Within r2SCAN+U+rVV10, Hg₃CrO₂F₆ (R-3m) is found to have a volume per atom of 13.8 Å³ per atom.

LaFe₂P₂ (I4/mmm) was studied in r2SCAN meta-GGA, where its enthalpy of formation equals -0.92 eV/atom.

AgCuAl₂ (P3m1) was studied in GGA-PBEsol, where its volume per atom equals 15.0 Å³ per atom.

Within r2SCAN+D4, Hg5O4Cl2 (P-1) is found to have a total magnetic moment per atom of 0.00 μB/atom.

Within SevenNet-l3i5 (machine-learned potential), In₅BN₆ (Cm) is found to have an enthalpy of formation of 0.04 eV/atom.

Within r2SCAN meta-GGA, NaCa₄Pb₁₃Sb₂ (P4/m) is found to have a mass density of 8.77 g cm⁻³, a signed distance to the hull of all other phases (positive above) of 56 meV per atom, a cohesion energy of 2.92 eV/atom and a density of states at the Fermi level of 0.47 per eV per atom.

Y₃RuI₃ (P2₁/m) was studied in r2SCAN+rVV10, where its enthalpy of formation equals -1.14 eV/atom.

Within r2SCAN meta-GGA, MnFe₂B₃ (P2₁/c) is found to have a total magnetic moment per atom of 1.03 μB/atom.

BN (F-43m) (-2.4% uniaxial strain along [110]) was studied in GW (G0W0 from PBE), where its theoretical band gap Eg equals 5.82 eV. When unstrained BN (zincblende, F-43m) is measured, the band gap is 6.36 eV (298 K).

NaLaTi₂O₆ (Pmma) was studied in GGA-PBE, where its total magnetic moment per atom equals 0.00 μB/atom.

Nb₆GaSn (Pm-3) was studied in GGA-PBEsol, where its electronic density of states near the Fermi level (within about 0.4 eV) equals 1.187 states/eV per atom and its highest Gamma-point phonon wavenumber of the calculated cell equals 212.7 cm⁻¹.

Within GGA-PBEsol, zinc-blende GaAs (F-43m) is found to have a G_Hill of 42.95 GPa, a polycrystalline Young's modulus (Hill) of 106.8 GPa, a C11 of 109.1 GPa, a C12 of 49.45 GPa, a C44 of 54.82 GPa and a Hill-averaged Poisson ratio of 0.243. Measurements on it find a shear modulus of 46.6 GPa, a Young's modulus of 117 GPa, a C11 of 118.77 GPa (zincblende, single crystal, 298 K, adiabatic), a C12 of 53.8 GPa (zinc blende, 300 K), a C44 of 59.5 GPa (298 K) and a Poisson's ratio of 0.29 (sphalerite).

Within r2SCAN+rVV10, the V_N× defect in inverse perovskite Ca₃TlN (N-rich regime) is found to have a formation energy of 1.83 eV.

CaLiAs (P-62m) was studied in PET-OMat-S (machine-learned potential), where its enthalpy of formation equals -1.06 eV/atom.

Within GGA-PBEsol, CaC₂ (I4/mmm) is found to have a unit cell dimension a of 3.825 Å, a unit-cell parameter c of 6.346 Å, a mass density of 2.293 g cm⁻³, a mean distance to the closest neighbouring atom of 1.688 Å, a shortest center-to-vertex distance in the C coordination polyhedron of 1.262 Å and a longest center-to-vertex distance in the C coordination polyhedron of 1.262 Å. In experiments on it, a = 3.878, c = 6.383 Å (tetragonal) and the density is 2.22 g/cm³ (C11 tetragonal).

Within r2SCAN meta-GGA, Sc₃MnC₄ (Immm) is found to have a total magnetic moment per atom of 0.00 μB/atom.

MgTiVO₄ (P4₁22) was studied in r2SCAN+rVV10, where its mass density equals 4.16 g cm⁻³ and its cohesion energy equals 6.33 eV/atom.

Within r2SCAN+rVV10, GdPtCu2Zn2 (Imm2) is found to have a total magnetic moment per atom of 0.00 μB/atom.

AlTaO₄ (I4₁md) was studied in r2SCAN meta-GGA, where its mass density equals 7.30 g cm⁻³, its signed distance to the hull of all other phases (positive above) equals 42 meV per atom and its cohesion energy equals 6.99 eV/atom. Experiment gives AlTaO4 (alumotantite, Pbcn) a density of 7.47 g/cm³.

Within r2SCAN+rVV10, SrAu5 (P6/mmm) is found to have a hyperbolic bandwidth of 0.00 eV, a C* value in CIELAB colour space of 11, a lightness in CIE L*a*b* colour space of 81, a red–green coordinate a* of 5, a yellowness (b*) of 10 and a lowest principal plasma energy of 4.99 eV.

Within r2SCAN meta-GGA, MgRh₂O₆ (P4₂/mnm) is found to have a volume per atom of 10.4 Å³ per atom.

Within GGA-PBEsol, TiTe₂ (Fd-3m) is found to have an electronic density of states near the Fermi level (within about 0.4 eV) of 0.514 states/eV per atom.

Within r2SCAN+rVV10, from the Fermi surface, LaRuH₄ (Ama2) is found to have an average plasma frequency of 3.32 eV.

Within r2SCAN+rVV10, Cs₃RbOBr₂ (Immm) is found to have a total magnetic moment per atom of 0.00 μB/atom.

A 2D sheet of MoSeTe (P6₃mc) (3-layer slab) was studied in PET-OMat-S+D3(BJ) (machine-learned potential), where its energy of cleavage equals 0.61 J m-2.

The Ta_Ti× defect (site 2 of 2) in TaTi₃N₄ (P-3m1) (pure-element reservoirs, 32-atom supercell) was studied in optB88-vdW (remark: doubtful: it includes the strain energy of another functional's geometry), where its formation energy equals 1.53 eV.

Within r2SCAN meta-GGA, Ti2H3 (Pn-3m) (no spin) is found to have a volume per atom of 8.3 Å³ per atom.

Within r2SCAN meta-GGA, CaY₂S₄ (Imma) is found to have a mass density of 3.25 g cm⁻³ and a cohesion energy of 5.56 eV/atom. When CaY2S4 (Yb3S4 type, Pnma) is measured, the density is 3.48 g/cm³ (low-temperature modification, X-ray).

Cs₄BeAs₂ (R-3m) was studied in r2SCAN meta-GGA, where its enthalpy of formation equals -0.56 eV/atom.

Within Boltzmann equation in PET-MAD, on a structure that the potential relaxed and DFT didn't, Na₂Ca₅I₁₂ (P-1) (temperature: 300) is found to have a relative coherence contribution to the lattice thermal conductivity at 300 K (BTE, machine-learned potential) of 27 %, a four-phonon scattering rate normalized to the total rate for heat-carrying phonons at 300 K (BTE with MLP force constants) of 18 % and a Λ50 at 300 K (phonon BTE, MLIP) of 9.6 nm.

Within r2SCAN meta-GGA, Li₃Pd₂ZnGe₂ (P-4m2) is found to have a mass density of 6.65 g cm⁻³, a signed distance to the hull of all other phases (positive above) of 31 meV per atom, a cohesion energy of 3.26 eV/atom and a density of states at the Fermi level of 0.29 per eV per atom.

CeRh₂B₂C (I4/mmm) was studied in GGA-PBE, where its mass density equals 8.33 g cm⁻³, its signed distance to the hull of all other phases (positive above) equals -26 meV per atom, its cohesion energy equals 6.65 eV/atom and its density of states at the Fermi level equals 0.65 per eV per atom.